Q: What does PET-OMAD-S (machine-learned potential) give for trigonal Ga6N5P (P3m1, No. 156)?
A: The volume of the conventional unit cell (12 atoms) is 150.8 Å³.

Task: estimate the r2SCAN+rVV10 result for rock-salt lanthanum arsenide (Fm-3m, No. 225).
Answer: unit cell volume (8 atoms) 235.6 Å³ and volume per atom 29.45 Å³

Q: What does DFT-r2SCAN give for rhombohedral In6PAs5 (R3, No. 146)?
A: The unit cell volume (hexagonal axes) is 1009 Å³ and the number of atoms in the cell is 36.

Task: estimate the PET-MAD-S 1.6 (machine-learned potential) result for CsLaPbF6 (P321).
Answer: cell volume V 311.6 Å³ and number of formula units Z 2

Q: What does DFT-r2SCAN give for Mg2CdZnS4 (R3m)?
A: The unit cell volume (hexagonal axes) is 540.9 Å³ and the number of atoms in the cell is 24.

Task: estimate the MACE-MPA-0 (machine-learned potential) result for tetragonal Au4In2SnSb (I4/mmm, No. 139).
Answer: volume of the conventional unit cell (16 atoms) 382.9 Å³ and volume per atom 23.93 Å³

Q: What does DFT-r2SCAN give for tetragonal Sc4PtGa3 (P4/mmm, No. 123)?
A: The unit cell volume is 147.4 Å³ and the number of atoms in the cell is 8.

Q: What does DFT-r2SCAN give for Cd3MgSTe3 (P3m1)?
A: The unit-cell volume is 258.2 Å³, the number of formula units Z is 1 and the volume per atom is 32.28 Å³.

Q: What does r2SCAN+U give for Na5Cu2Ni3O10 (C2/m)?
A: The volume of the unit cell is 395.6 Å³, the number of atoms in the cell is 40 and the volume per atom is 9.890 Å³.

Q: What does SCAN give for tetragonal BaAl2TiO6 (P4/mmm, No. 123)?
A: The conventional cell volume (Z = 1) is 102.3 Å³.

Task: estimate the SCAN result for trigonal lanthanum yttrium oxide (P3m1, No. 156).
Answer: unit cell volume (5 atoms) 74.46 Å³

Q: What does DFT-PBEsol give for Sr2TiSnO6 (Fm-3m)?
A: The unit cell volume (Z = 4) is 504.5 Å³.